First-principles data

At the r²SCAN level, Ga2AlN3 (Imm2, No. 44) shows a specific heat c_v at 298 K of 0.477 J g⁻¹ K⁻¹. According to r²SCAN, the RhO2 (101) surface (P4_2/mnm, No. 136) (terminated by O over Rh) has a local magnetic moment of the topmost Rh atoms of 0.10 μ_B. At the r2SCAN+rVV10 level, orthorhombic LaRh(010)/β-BaCu4S3(010) shows a shortest distance across the interface of 2.67 Å and an interfacial dipole of 0.48 eV. According to r²SCAN, Mo2AlC (R3m, No. 160) has a ⟨v_F²⟩^(1/2) of 0.55 ×10⁶ m/s, a logarithmic moment ω_ln of the Eliashberg function of 25 meV, a coupling-weighted RMS phonon energy of 34 meV, an EPC constant λ × second moment of the phonon energy ⟨ω²⟩ of 450 meV², a λ-weighted median phonon energy of 23 meV and a highest phonon energy ħω_max of 82 meV. At the HSE06 level, BaSr2(BO3)2 (C2/m, No. 12) shows a computed energy band gap of 4.7 eV. According to r2SCAN+rVV10, Ag(111) on top of NiGe(210) (MnP type) has a work of separation of 1.91 J m⁻², a metal–substrate work of adhesion W_a (not exceeding 2σ_metal) of 1.91 J m⁻², a Young's contact angle of 57 ° and a separation between the metal and substrate slabs of 1.87 Å. According to HSE06 + spin-orbit coupling, hole-type charge carriers in cubic CaTa2O6 has a peak τ-scaled power factor σS²/τ at room temperature of 19 ×10¹⁰ W/(m K² s), a peak τ-scaled power factor σS²/τ at 600 K of 31 ×10¹⁰ W/(m K² s) and a peak τ-scaled power factor σS²/τ at 900 K of 34 ×10¹⁰ W/(m K² s). At the r²SCAN level, Rh2O3(II)-type In2O3 shows an elastic stiffness C11 of 263 GPa, an elastic stiffness C12 of 139 GPa, an elastic stiffness C13 of 136 GPa, an elastic stiffness C22 of 299 GPa, an elastic stiffness C23 of 123 GPa and an elastic stiffness C33 of 294 GPa. According to r2SCAN+rVV10, Cs4Zr6BBr17 (P-421m) has a modulus of the boron nuclear quadrupole coupling e²Qq/h of 0.065 MHz and a highest nuclear quadrupole resonance frequency of boron of 0.033 MHz. According to HSE06, Ca2LaBiO6 (R-3, No. 148) has a computed energy band gap of 3.9 eV. According to r2SCAN + spin-orbit coupling, Ag2ZnIn2S5 (Cm, No. 8) (remark: The undoped crystal's own electrons and holes change the coefficient by 10 μV/K or more up to 10¹⁸ per cm³ at 600 K and up to 10¹⁹ at 900 K, and the second set's often at heavier doping and lower temperature too. Those values, of which some even have their sign reversed, hang on the gap, and on giving electrons and holes the same relaxation time. r2SCAN usually makes a gap too narrow. HSE06 gives these bands a gap of 1.25 eV) has an intrinsic Seebeck coefficient at 600 K with DOS scattering of -492 uV/K and an intrinsic Seebeck coefficient at 900 K with DOS scattering of -330 uV/K. At the PBEsol level, PtPdAgSb (F-43m, No. 216) shows a mean atomic volume of 17 Å³/atom. According to r²SCAN, BaMg6Ga4 (P-6m2) has a bulk modulus K of 46 GPa. According to r²SCAN, SrRhSi2 (Cmcm, No. 63) has a R at λ = 450 nm of 32 %, a R at λ = 550 nm of 38 %, a R at λ = 633 nm of 50 % and a R at λ = 650 nm of 51 %. According to r2SCAN+rVV10, CaSb2O4 (C2/m, No. 12) has a computed energy band gap of 3.0 eV. According to r2SCAN+U, CrWO3 (P21/c) (at 600 K) has a median mean free path of heat-carrying phonons of 27 nm, a thermal-conductivity-weighted median phonon group velocity of 3.0 km/s and a median relaxation time of heat-carrying phonons of 7.5 ps. At the r2SCAN+rVV10 and r2SCAN level, BiAsN (Cm, No. 8) (remark: signs depend on the cell's orientation) shows a piezoelectric coefficient e11 of -0.06 C/m2, a piezoelectric coefficient e12 of 0.04 C/m2, a piezoelectric coefficient e13 of -0.03 C/m2, a piezoelectric coefficient e15 of 0.03 C/m2, a piezoelectric coefficient e24 of 0.02 C/m2 and a piezoelectric coefficient e26 of 0.05 C/m2. At the HSE06 level, the Si_Zr-N_O associate in m-ZrO2 (remark: the host may rearrange around N_O–Si_Zr(+7); N_O–Si_Zr(+7) may not be converged; shallow levels aren't counted) shows a highest stable q of 7 e. According to HSE06, Ag2ZrTeO6 (R3, No. 146) has a lowest optical phonon frequency at Γ (imaginary shown as negative) of 65.96 cm-1. According to r2SCAN + spin-orbit coupling, KNaRe2O8 (C2/m, No. 12) has a magnitude of the valence-band spin splitting of 0.00 meV, a coefficient α of the SOC-induced valence-band spin splitting of 0.00 eV Å, an energy separation of the spin-split conduction bands of 0.00 meV and a conduction-band spin-splitting constant α of 0.00 eV Å. Measurements on undoped TaNO (P21/c) find a band gap of 2.4 eV (powder, metal-loaded photocatalyst). According to HSE03, Mg_Ta in β-TaNO (1 in 8) (remark: doubtful: the cells may be in different spin or electronic states, so their differences needn't come from the stated change) has a computed widest DOS gap near the Fermi level E_F of 1.208 eV and a computed HOMO-LUMO energy gap ΔE_HL of 1.208 eV. According to r2SCAN+rVV10, C22H40N14S4 (P-1, No. 2) has a distance between the nearest hydrogen and nitrogen atoms of 1.01 Å, a distance between the nearest carbon and hydrogen atoms of 1.09 Å, a distance between the nearest carbon and nitrogen atoms of 1.33 Å and a distance between the nearest carbon and sulfur atoms of 1.71 Å. According to r2SCAN with HSE06's shift, a-Ga14.7Sn13.1Zn11.9O60.2 (remark: a learned potential made the glass) has a real part of the refractive index at 633 nm of 2.009. At the r²SCAN level, Rh3Si2 (P-3m1, No. 164) shows a ρ × λ (worst axis) of 18.4 ×10⁻¹⁶ Ω m². At the r²SCAN level, Pd5CuIn2 (Pbam, No. 55) shows a ρ × λ (worst axis) of 18.3 ×10⁻¹⁶ Ω m². At the r²SCAN level, Ba2Au4Ge3Si (P-4m2) shows an interband ε_2 at 0.5 eV of 63, an interband ε_2 at 0.75 eV of 34, an interband ε_2 at 1 eV of 22, an interband ε_2 at 1.25 eV of 18, an interband ε_2 at 1.5 eV of 18 and an interband ε_2 at 2 eV of 12. According to r2SCAN + spin-orbit coupling, K2NaFeF6 (Fm-3m, No. 225) has a magnetocrystalline anisotropy K of -0.037 MJ/m³ and a magnetocrystalline anisotropy energy of -0.033 meV per magnetic atom. According to r2SCAN+U, Sr5Mn5O13 (P4/m, No. 83) has a per-axis rms displacement of Sr atoms from equilibrium at 298 K of 0.076 Å, a per-axis rms displacement of Mn atoms from equilibrium at 298 K of 0.057 Å and a per-axis rms displacement of O atoms from equilibrium at 298 K of 0.084 Å. According to r2SCAN+rVV10 shifted to the HSE06 gap, C8H8Cl2N4Zn (Ccce) has a refractive index along the a axis at 589 nm of 1.80, a refractive index for 589 nm light polarised parallel to the b-axis of 1.79 and a refractive index along the c axis at 589 nm of 1.80. According to r2SCAN shifted to the HSE06 gap, Tb2CuB8O16 (P2_1/c, No. 14) (remark: 4f levels left out) has a threshold energy for direct absorption of 1 per micrometer of 5.93 eV, a computed absorption onset energy minus bandgap of 1.35 eV, a threshold energy for direct absorption of 10 per micrometer of 6.31 eV, an α at 589 nm (direct transitions only) of 0.00 per μm and an ideal solar cell efficiency η (thickness L = 0.5 μm, direct absorption) of 0.0 %. At the r2SCAN+rVV10 with HSE06 band edges level, the rhombohedral RbTmS2(0001)/cubic KMgF3(100) interface (remark: 4f levels left out) shows a valence band offset of the film with respect to the substrate of 7.49 eV and a conduction band offset of the film with respect to the substrate of 0.879 eV. According to r2SCAN+U+rVV10, Ni2SnRuO6 (R3, No. 146) (remark: the magnetic order is undecided) has a maximum magnetic moment on an individual atom of 1.68 μ_B, a J_s of 0.06 T and an energy change from FM to the most stable non-FM ordering of -60 meV per magnetic atom.